Computed values

| Crystal | Space group | Theory | Result |
|---|---|---|---|
| orthorhombic Sr₂PN₃ | Cmce | r²SCAN | isochoric heat capacity (50 K) 19.2 J/(mol K); isochoric heat capacity (100 K) 49.8 J/(mol K); isochoric heat capacity (200 K) 87.0 J/(mol K); isochoric heat capacity (298 K) 108.6 J/(mol K); isochoric heat capacity (600 K) 135.0 J/(mol K); isochoric heat capacity (1000 K) 144.0 J/(mol K) |
| rhombohedral KPaAs₂ | R3̄m | r2SCAN+rVV10 | isochoric heat capacity (50 K) 38.8 J/(mol K); isochoric heat capacity (100 K) 74.4 J/(mol K); isochoric heat capacity (200 K) 92.4 J/(mol K); isochoric heat capacity (298 K) 96.4 J/(mol K); isochoric heat capacity (600 K) 98.8 J/(mol K); isochoric heat capacity (1000 K) 99.6 J/(mol K) |
| trigonal Pb₂SnS₃ | P3̄m1 | PBEsol | entropy at 298.15 K 263.58 J/(mol K) |
| tetragonal La₂TiPd₃As₄ | P4̄m2 | r²SCAN | energy above hull 111 meV/atom; cohesive energy 4.66 eV/atom; states at Fermi level 0.43 per eV per atom; unenhanced Sommerfeld coefficient 10.2 mJ/(mol K²); density 7.82 g/cm³ |